First-principles data

We ran DFT (PBE) on Gd4P2Se3 [Immm] and found that its volume of the conventional unit cell (18 atoms) is 488.9 Å³.
When OSn [#64] is calculated with r2SCAN+rVV10, the volume of the conventional unit cell (Z = 8) is 281.9 Å³.
When C6H4Cl2CuN2 [#14] is calculated with r2SCAN+rVV10, the volume of the conventional unit cell (Z = 4) is 784.8 Å³.
When GeLiRhTi [#216] is calculated with MS2, the volume of the conventional unit cell is 216.7 Å³ and the number of formula units Z is 4.